| crystal | symmetry | theory | ΔE(VB1–VB2) [eV] |
|---|---|---|---|
| Cs3PO3S | P2_1/m, monoclinic | r2SCAN | 0.00 |
| GaSr2GeN | P2_1/m, monoclinic | r2SCAN | 0.52 |